Computed values

1. BaSrMgAsP [Cmc21]: r²SCAN+rVV10 and r²SCAN elastic constant (C44) 23.9 GPa, elastic constant (C55) 35.5 GPa, elastic constant (C66) 37.8 GPa
2. YF₃ (101) (Pnma) on top of La₂O₂S (0001) (P3̄m1): r²SCAN+rVV10 work of separation 1.35 J/m², shortest distance across 2.19 Å, interface dipole 1.20 eV
3. CN₂Re₉ [P6̄2m]: PET-OMAD-S (machine-learned potential) formation energy -0.13 eV per atom
4. Li4OBr2 [I4/mmm]: DFT-r2SCAN density 3.21 g/cm³, energy above competing phases 11 meV/atom, cohesive energy 3.52 eV/atom
5. ClF₆Na₃Sn₂ [R3̄c], Na-site Mg, 6b (0 0 0), allowed μi giving the lowest defect E_form: r²SCAN with HSE06 band edges formation energy with Fermi level at valence band top (charge +1) -1.76 eV, formation energy with Fermi level at valence band top (charge 0) 1.27 eV, formation energy with Fermi level at valence band top (charge -1) 5.31 eV
6. N₃SbSc₄ [P6₃/mmc]: DFT-r2SCAN vibrational free energy (50 K) 59 meV/atom, vibrational free energy (100 K) 58 meV/atom, vibrational free energy (200 K) 49 meV/atom, vibrational free energy (298 K) 33 meV/atom, vibrational free energy (600 K) -55 meV/atom, vibrational free energy (1000 K) -229 meV/atom
7. CuCrO2 [P63/mmc]: DFT-HSE06 theoretical band gap 3.36 eV [observed: CuCrO2 (R-3m): band gap 3.2 eV]
8. La₃PSe₆ [Cmc2₁]: r²SCAN+rVV10 energy above hull 133 meV/atom, cohesive energy 4.95 eV/atom, density 5.07 g/cm³